[r²SCAN] tetragonal ThPt2B2C in I4/mmm, #139: interband ε2 (0.5 eV) = 45, interband ε2 (0.75 eV) = 26, interband ε2 (1 eV) = 15, interband ε2 (1.25 eV) = 9.8, interband ε2 (1.5 eV) = 12, interband ε2 (2 eV) = 12
[a learned potential, on a structure that the potential relaxed and DFT didn't] cubic YWN3 in Ia-3, #206: volume by a learned potential, on a structure that it relaxed and DFT didn't = 13.18 Å³ per atom
[r2SCAN+rVV10 with HSE06 band edges] orthorhombic PbZrO3 (001)/sulvanite-type Cu3TaTe4 (100) interface: valence offset (film less substrate) = -0.846 eV, conduction offset (film less substrate) = 1.05 eV
[PBE+U] SrFeVF7 in C2: volume = 13.9 Å³ per atom
[r2SCAN+rVV10] LiPb2GaBr6 in R3: mean Bader charge (Li) = 0.91 e, mean Bader charge (Pb) = 1.22 e, mean Bader charge (Ga) = 0.66 e, mean Bader charge (Br) = -0.67 e
[PET-MAD-S 1.6 (machine-learned potential)] monoclinic In2Ge2ScGaSe6 in C2, #5: lowest optical phonon at the zone centre (negative if imaginary) = -86.99 cm⁻¹
[HSE06+SOC] TlScS2 in P63/mmc, electrons: highest power factor over relaxation time (300 K) = 22 ×10¹⁰ W/(m K² s), highest power factor over relaxation time (600 K) = 40 ×10¹⁰ W/(m K² s), highest power factor over relaxation time (900 K) = 58 ×10¹⁰ W/(m K² s)
[r²SCAN] ZrCuSiAs-type LaZnAsO in P4/nmm: energy above hull = 0.0 meV/atom, cohesive energy = 4.86 eV/atom, density = 6.43 g/cm³
[SevenNet-l3i5 (machine-learned potential)] tetragonal HfTa3Nb2Ru6 in P4mm, #99: volume = 16.6 Å³ per atom
[r²SCAN] monoclinic gallium oxide, Ge at the Ga position complexed with N at the O position (remark: Ge_Ga–N_O(+5) is lower with its parts further apart; Ge_Ga–N_O(+5) may not be converged; the host may rearrange around Ge_Ga–N_O(+3)): transition level above valence band (+5/+3) = -0.41 eV
[r2SCAN+U] tetragonal Rb3Mn2Cl2F5 in I4/mmm, #139: hole mass (in the ab plane) = 20 m_e, hole mass (along c) = 9.7 m_e
[r²SCAN] orthorhombic CrUSe3 in Pnma, #62: mean on site force constant (Cr) = 108 N/m, mean on site force constant (U) = 107 N/m, mean on site force constant (Se) = 96 N/m
[r²SCAN] orthorhombic TiCu3 in Pmmn, #59, (100) facet, 6.4 Å thick: work function = 4.59 eV
[r²SCAN] cubic PdAsSe in P213, #198: field gradient Vzz (As) = 15.0 ×10²¹ V/m², field gradient's asymmetry (As) = 0.00, quadrupole coupling size (As) = 113 MHz, highest NQR line (As) = 56.4 MHz, field gradient Vzz (Se) = 13.2 ×10²¹ V/m², field gradient's asymmetry (Se) = 0.00
[PBEsol] MgSc2Se in R-3m: elastic constant C13 = 39.02 GPa, elastic constant C33 = 79.83 GPa, elastic constant C44 = 40.35 GPa, Drude plasma energy (mean over directions) = 2.990 eV, Drude plasma energy (in the basal plane) = 2.966 eV, Drude plasma energy (along c) = 3.037 eV
[r²SCAN] tetragonal ordered Ti3Ga0.75Al0.25 in P4/mmm, #123: nearest neighbours (Ti–Ga) = 2.83 Å, nearest neighbours (Ti–Ti) = 2.83 Å, nearest neighbours (Ti–Al) = 2.85 Å
[r²SCAN] monoclinic Sr3RuO6 in P21/c, #14: states at the Fermi level = 0.36 per eV per atom
[SevenNet-0 (machine-learned potential)] tetragonal PtAuAgIn in P42/mmc, #131: shear modulus (Hill average) = 17.51 GPa, Young's modulus (Hill average) = 50.39 GPa, elastic constant C11 = 154.5 GPa, elastic constant C12 = 130.8 GPa, elastic constant C13 = 125.0 GPa, elastic constant C33 = 158.3 GPa
[optB86b-vdW] hexagonal Sc5Sn3 in P63/mcm, #193: energy of formation = -0.73 eV per atom
[r2SCAN+rVV10] monoclinic MnPtSe4 in C2/m, #12, calculated at 300 K: frequency below which heat is carried in 100 nm grains (50%) = 64 cm-1, frequency below which heat is carried in 100 nm grains (90%) = 118 cm-1
[r²SCAN] SrMg2(PO4)2 in P-3: band gap's slope at 300 K (by vibrations at a fixed lattice) = -1.81 meV/K, band gap's zero point shift (by vibrations at a fixed lattice) = -852 meV, band gap's shift at 300 K (by vibrations at a fixed lattice) = -1213 meV
[r²SCAN] monoclinic Hf2Pd3Cu2 in C2/m, #12: states at Fermi level with spin-orbit coupling = 0.36 per eV per atom
[r²SCAN] tetragonal ZrTa2Ir9 in P4/mmm, #123: states at the Fermi level = 0.40 per eV per atom
[r2SCAN+DMFT at 600 K] tetragonal Pr3Re2N6 in I4/mmm, #139 (remark: 4f levels left out): magnetic ions' share of the states at the poorer edge of the gap by DMFT, taken as 0 if there is no gap or a wide band sets it = 0.00 %